Computed values

LaMnSbO6 (P312)
functional: r2SCAN+U
cell volume V: 119.1 Å³
number of atoms in the cell: 9

VCl3 (Fddd)
functional: DFT-PBE
cell volume V: 1638 Å³
number of formula units Z: 16

Re2TcRh2 (R3m)
functional: DFT-r2SCAN
cell volume V (hexagonal axes, Z = 3): 212.8 Å³

CaO (F-43m)
functional: rigid-ion Morse (force field)
cell volume V (8 atoms): 148.6 Å³

SrYbMg4Bi4 (C2/m)
functional: DFT-PBEsol
cell volume V (20 atoms): 601.3 Å³
volume per atom: 30.07 Å³

Hf2Zr3Rh3 (Immm)
functional: DFT-r2SCAN
cell volume V: 298.2 Å³
number of formula units Z: 2

Zn2SeTe (P-4m2)
functional: MACE-MPA-0 (machine-learned potential)
cell volume V: 107.0 Å³
number of formula units Z: 1

YU2S2 (R-3m)
functional: DFT-r2SCAN
cell volume V (hexagonal axes): 304.6 Å³
number of atoms in the cell: 15
volume per atom: 20.31 Å³